DFT results

| crystal | space group | theory | result |
|---|---|---|---|
| PdPt2Au | P4/mmm | r2SCAN meta-GGA | cell volume (Z = 1) 62.92 Å³ |
| MgFeO2 | Pmmm, #47 | GGA-PBEsol | unit cell volume (4 atoms) 37.76 Å³ |
| InGaBP3 | P63mc, #186 | GGA-PBEsol | cell volume V (12 atoms) 224.5 Å³ |
| SiGe3O8 | C2 | MACE-MPA-0 (machine-learned potential) | volume of the unit cell (24 atoms) 382.3 Å³ |